Simulation summary

With r²SCAN, we obtain for trigonal NiCuBi2 (space group P-3m1, no. 164) an ε2^inter(3 eV) of 13 and an ε2^inter(5 eV) of 6.2.